DFT results

Compound, Space group, Method, Absorption of a small sphere in water (400 to 700 nm) [μm²/μm³], Absorption of a small sphere in water (700 to 1350 nm) [μm²/μm³]
SrScZn₂Ga₂, "P3̄m1, no. 164", r²SCAN, 16, 5.2
Ti₃Ni₃Rh, "P6₃/m, no. 176", r²SCAN, 9.0, 3.5
Ni2Sb3Te, Pm, r²SCAN, 11, 4.1
ZrMoB₃, "Cmcm, no. 63", r²SCAN, 13, 4.5